Computed values

## BaCrTeO6 (C2), start: r²SCAN
G0W0 from r2SCAN results
G0W0 quasiparticle band gap (r2SCAN starting point): 2.41 eV
spin-conserving Eg^dir (G0W0/r²SCAN): 2.41 eV
spin splitting of the conduction band edge (r2SCAN+G0W0): 0.00 eV
exchange splitting of the valence band maximum from G₀W₀ on top of r²SCAN: 0.00 eV